Calculations on Rb6HgSe4 (space group P63mc) with r2SCAN+rVV10 yield a bulk modulus K of 20 GPa. Calculations on ordered Cs0.25Na0.75Li3GeO4 (space group #87) with r2SCAN yield a bulk modulus K of 72 GPa. Calculations on BaCa3BiTe2Br (space group #71) with PET-OMat-S (machine-learned potential) yield a bulk modulus K of 28 GPa. With r2SCAN+rVV10, we obtain for MgHfN2 (space group #166) a bulk modulus K of 200 GPa. With PBEsol, we obtain for BaRu2Ge2 (space group #139) a bulk modulus K of 69 GPa. Calculations on Sc3TiO (space group Pm-3m) with PBEsol (remark: not the ground state) yield a bulk modulus K of 95 GPa. Calculations on PdPt3Ag4 (space group C222) with PBEsol yield a bulk modulus K of 184 GPa. Calculations on hafnon (hafnium silicate) with PBEsol yield a bulk modulus K of 229 GPa. With r2SCAN, we obtain for Mg4Pt7Ga6 (space group #229) a bulk modulus K of 143 GPa. With r2SCAN, we obtain for yttrium fluoride (space group #221) a bulk modulus K of 78 GPa. Calculations on ordered Zr1.5Ti0.5CSn (space group #156) with PET-OMAD-S (machine-learned potential) yield a bulk modulus K of 125 GPa. With r2SCAN+rVV10, we obtain for CBTSe (space group #40) a bulk modulus K of 44 GPa.